- Al₆VCrMn₈ [#139]: DFT-r2SCAN (remark: doubtful) single-crystal elastic constant C13 69.40 GPa, single-crystal elastic constant C33 115.4 GPa, single-crystal elastic constant C44 115.9 GPa, maximum atom-resolved spin moment 3.489 μ_B, isotropic Poisson ratio (VRH) 0.203, longitudinal acoustic velocity (polycrystalline average) 5.768 km s⁻¹
- YFeB [P4/nmm]: DFT-PBEsol single-crystal elastic constant C13 50.04 GPa, single-crystal elastic constant C33 97.83 GPa, single-crystal elastic constant C44 44.51 GPa, maximum atom-resolved spin moment 0.755 μ_B, magnetocrystalline anisotropy energy E_MCA (positive favors an easy axis) 0.033 meV per atom, MAE density (easy axis if positive) 0.337 MJ/m³
- ordered Sc₀.₂₅Ga₀.₂₅Al₀.₅N [#111]: DFT-PBEsol single-crystal elastic constant C13 151.6 GPa, single-crystal elastic constant C33 244.3 GPa, single-crystal elastic constant C44 109.2 GPa, isotropic Poisson ratio (VRH) 0.314, longitudinal acoustic velocity (polycrystalline average) 8.387 km s⁻¹, S-wave velocity of the polycrystalline material 4.371 km s⁻¹
- ordered Mg₀.₂₅Cd₀.₅Hg₀.₂₅S [#121]: DFT-PBEsol single-crystal elastic constant C13 53.77 GPa, single-crystal elastic constant C33 73.65 GPa, single-crystal elastic constant C44 25.62 GPa, isotropic Poisson ratio (VRH) 0.369, longitudinal acoustic velocity (polycrystalline average) 4.093 km s⁻¹, S-wave velocity of the polycrystalline material 1.864 km s⁻¹